| crystal | space group | theory | result |
|---|---|---|---|
| TlNi(CO3)2 | R-3 | r2SCAN+U | cell volume V (hexagonal axes, 30 atoms) 337.2 Å³; volume per atom 11.24 Å³ |
| KNaNiF4 | I4mm | DFT-PBEsol | volume of the conventional unit cell 193.7 Å³; number of formula units Z 2 |
| RePd | P4/mmm | DFT-r2SCAN | unit-cell volume (2 atoms) 29.14 Å³ |
| Y4Pt2BrCl | P4/mmm | DFT-PBEsol | volume of the unit cell 181.0 Å³; number of formula units Z 1 |
| PbSi2Ge2C5 | R3m | DFT-PBEsol | unit cell volume (hexagonal axes, Z = 3) 371.4 Å³ |
| YAu2 | I4/mmm | vdW-DF3-opt2 | unit cell volume (Z = 2) 123.8 Å³ |
| ordered Mg3In0.5Ga1.5 | P21/m | DFT-r2SCAN | volume of the unit cell 400.8 Å³; number of atoms in the cell 20 |
| HfSnO4 | I41/amd | DFT-r2SCAN | unit cell volume (Z = 4) 309.7 Å³ |
| wurtzite AlAs | - | DFT-PBEsol | unit-cell volume 91.69 Å³; number of formula units Z 2 |
| CaMnSi3O8 | Pc | PBE+U | cell volume V 370.0 Å³; number of atoms in the cell 26 |
| Li2MgCdBiSb | Pmm2 | r2SCAN+SOC | cell volume (6 atoms) 152.6 Å³; volume per atom 25.44 Å³ |
| KLaZr2O6 | I-42m | DFT (LDA) | unit cell volume (20 atoms) 266.7 Å³ |
| Al4PN3 | R3m | PET-OMat-S (machine-learned potential) | unit cell volume (hexagonal axes) 302.8 Å³; number of formula units Z 3 |
| MnFeRuO6 | Pmn21 | r2SCAN+U | volume of the unit cell (18 atoms) 181.8 Å³; volume per atom 10.10 Å³ |
| Hf2NS | P4/mmm | PET-OMAD-S (machine-learned potential) | unit cell volume (Z = 1) 56.25 Å³ |
| AgAu3In8 | P422 | SG4 | unit cell volume 258.9 Å³; number of formula units Z 1 |
| Sc2BiSb | P63/mmc | r2SCAN+rVV10 | unit-cell volume 209.4 Å³; number of formula units Z 2 |
| Yb6NpO12 | R-3 | DFT-r2SCAN | conventional cell volume (hexagonal axes, Z = 3) 760.9 Å³ |
| CoPd3 | Cmmm | DFT-HSE06 | cell volume V (8 atoms) 117.1 Å³ |
| YPd4Cu2In | R-3m | DFT-PBEsol | conventional cell volume (hexagonal axes, 24 atoms) 379.2 Å³; volume per atom 15.80 Å³ |
| LaZrAgN | Cmcm | DFT-PBEsol | unit-cell volume (16 atoms) 302.5 Å³ |
| MgCN2 | P63/mmc | r2SCAN+rVV10 | volume of the unit cell 86.00 Å³; number of formula units Z 2 |
| ordered GaAs0.25P0.75 | I-42m | DFT-r2SCAN | cell volume (16 atoms) 333.4 Å³; volume per atom 20.84 Å³ |
| Cs2TiF7 | C2/c | DFT-r2SCAN | unit cell volume (40 atoms) 732.0 Å³ |
| β-SrSi2 | I41/amd | DFT-PBE | conventional cell volume (12 atoms) 275.4 Å³ |
| Li2TlAsSe4 | I-42m | DFT-PBEsol | unit cell volume (Z = 2) 388.0 Å³; volume per atom 24.25 Å³ |
| ScPt2Ga | I4/mmm | HSE12s | volume of the unit cell (8 atoms) 125.8 Å³ |
| ZrS2 | R-3m | DFT (LDA) | unit-cell volume (hexagonal axes, Z = 6) 386.5 Å³ |
| OsC2O2Cl2 | C2/c | r2SCAN+rVV10 | cell volume V 502.6 Å³; number of atoms in the cell 28 |
| SiGe | R-3m | DFT-PBEsol | conventional cell volume (hexagonal axes, 12 atoms) 255.6 Å³ |
| Pd4AgHg3 | Cmmm | DFT-r2SCAN | volume of the conventional unit cell (Z = 2) 273.8 Å³ |
| MgGeO3 | Cm | DFT-PBEsol | unit cell volume 216.4 Å³; number of formula units Z 4; volume per atom 10.82 Å³ |